Calculations on SrBe2N2 in I4/mcm with DFT-HSE06 yield a magnetic moment of 0.00 μB/formula unit.
With DFT-HSE06, we obtain for MnVB6 in Cm (remark: another spin order may be lower) a net magnetic moment of 1.69 μB per formula unit.